First-principles data

Compound & Symmetry & Case & Functional & Remark & Result \\
\hline
Ti$_{5}$Ag$_{2}$C$_{3}$ & No. 166 & - & GGA-PBEsol & - & V/N 13.0 A^3/atom \\
Heusler Ru$_{2}$HfAl & - & - & r²SCAN & - & V/N 15.1 A^3/atom \\
PdNb$_{2}$Se$_{6}$ & No. 12 & Se-site Sb (site 2 of 3), 1/30 substitution & rVV10 & - & substitutional energy 1.43 eV \\
Li$_{2}$MnCrO$_{4}$ & No. 15 & - & r²SCAN & - & magnetization M 0.00 μB per atom \\
AuInSe$_{2}$ & No. 121 & valence-band holes & HSE06+SOC & - & Seebeck coefficient at 600 K and a carrier concentration of 1e+18 cm⁻³ 685 uV/K; Seebeck coefficient at 600 K and a carrier concentration of 1e+19 cm⁻³ 487 uV/K; Seebeck coefficient at 600 K and a carrier concentration of 1e+20 cm⁻³ 292 uV/K; Seebeck coefficient at 600 K and a carrier concentration of 1e+21 cm⁻³ 116 uV/K \\
monoclinic HfO$_{2}$ & - & pair made of Hf-site Al and Hf-site Mg & r²SCAN & the host may rearrange around Al_Hf–Mg_Hf(-1) & (−1/−3) level relative to the valence band maximum 1.11 eV \\
ZnMnCr$_{4}$Se$_{8}$ & No. 216 & at a temperature of 300 K & r²SCAN & - & median phonon mean free path for heat conduction 130 nm; median group velocity of heat-carrying phonons 2.4 km s⁻¹; κ-weighted median phonon relaxation time 40 ps \\
C$_{6}$H$_{6}$As$_{2}$Cl$_{4}$N$_{2}$ & No. 2 & - & r2SCAN+rVV10 & - & first-order pressure coefficient of the electronic gap -17.5 meV/GPa; computed V(dE_g/dV) 0.18 eV; computed change in the smallest direct energy gap per unit volumetric strain 0.61 eV; bulk modulus B 10.4 GPa \\
Zn$_{2}$SnSiAs$_{4}$ & No. 121 & (001)-plane biaxial strain: +1.6% & PET-OMAD-S (machine-learned potential) & - & lowest zone-centre optic mode frequency (negative when imaginary) 67.60 cm⁻¹ \\
Ge$_{3}$MoN$_{4}$ & No. 30 & - & r²SCAN & - & magnetization M 0.00 μB per atom \\
Ca3Zn2Ga4 & C2/m & - & r²SCAN & - & lightness (L*) 80; CIELAB a* -1; b* value 5; C* value in CIELAB color space 5 \\
C30H28Cl2N4O2Pt & P-1 & - & r2SCAN+rVV10 & - & N 2p electron count per atom (filled states) 3.4; occupied N 2p band center relative to the valence band maximum -5.11 eV; H 1s electron count per atom (filled states) 0.7; occupied H 1s band center relative to the valence band maximum -5.91 eV; Pt 5d electron count per atom (filled states) 8.5; occupied Pt 5d band center relative to the valence band maximum -1.74 eV \\